Calculated properties

orthorhombic Ba2Y(CO3)2F3 in Pbcn, substitutional Cl on the O site (Cl_O), Wyckoff 8d, x = 0.09, y = 0.48, z = 0.89; r²SCAN with HSE06 band edges (remark: further charges may be stable); zero-phonon line for hole capture in charge state -1 3.96 eV; reorganisation energy λ for hole capture by a centre of charge -1 1.95 eV; mean phonon energy of the q → q + 1 hole-capture transition with q = -1 89 meV; classical barrier for nonradiative hole capture in charge state -1 0.52 eV; emission peak energy for radiative hole capture in charge state -1 2.01 eV; free-to-bound emission linewidth at 300 K (hole capture in charge state -1) 1.01 eV
orthorhombic Y6Cu5Al in Cmmm; r2SCAN; ε′(633 nm) -1.7; optical dielectric constant (imaginary part, 633 nm) 10
Ru in P63/mmc; r2SCAN; formation enthalpy 0.09 eV atom⁻¹
orthorhombic Mg3Pd2Ga9 in Immm; r2SCAN; small-sphere absorption in water over the 400–700 nm range 9.3 μm²/μm³; small-sphere absorption in water over the 700–1350 nm range 3.1 μm²/μm³
monoclinic Ca2SnVO6 in P2_1/c; r²SCAN+U; me* at 6° from a 5.3 m0; me* along b 5.6 m0; effective mass of electrons at an angle of 6° to the normal of the ab plane 8.8 m0
hexagonal LiMg4Ru2H13 in P6_3/mmc; r2SCAN; Vzz at the Li nucleus -0.28 ×10²¹ V/m²; Li quadrupolar asymmetry parameter ηQ 0.00; magnitude of e²qQ/h at the Li site 0.268 MHz; highest pure quadrupole resonance frequency of lithium 0.134 MHz; Vzz at the Ru nucleus 0.152 ×10²¹ V/m²; Ru quadrupolar asymmetry parameter ηQ 0.00
cubic YPdZn4 in F-43m; r2SCAN; mean Bader atomic volume of yttrium 14.8 Å3; mean Bader atomic volume of palladium 21.2 Å3; mean Bader atomic volume of zinc 15.2 Å3
Fe2NbGe in Fm-3m; r2SCAN; elastic shear modulus 89.4 GPa; Young's modulus E 229 GPa; negative ratio of transverse to axial strain 0.28; ρ 8.72 g/cc; bulk modulus 175 GPa; universal anisotropy factor AU 0.19
tetragonal Ag3Ni2F7 in I4/mmm; r²SCAN+U; K/G 4.74; longitudinal speed of sound 4.34 km/s; speed of sound (transverse waves) 1.76 km/s; average sound velocity 2.00 km/s; Debye characteristic temperature 253 K; minimum lattice thermal conductivity 0.79 W/(m K)
monoclinic Rb2CeThS4 in P2/m; r²SCAN+rVV10; DOS at EF with SOC 0.63 per eV per atom
cubic Al4Sb3As in P-43m, As self-interstitial (As_i), under the most favorable growth conditions for the defect; r²SCAN+rVV10 with HSE06 band edges (remark: further charges may be stable); formation energy (charge +2, Fermi level at VBM) 2.52 eV; formation energy (charge +1, Fermi level at VBM) 2.59 eV; formation energy (charge -1, Fermi level at VBM) 3.94 eV
α-gadolinium metaborate, 300 K; r2SCAN; frequency at 50% cumulative lattice thermal conductivity 95 1/cm; frequency at 90% cumulative lattice thermal conductivity 654 1/cm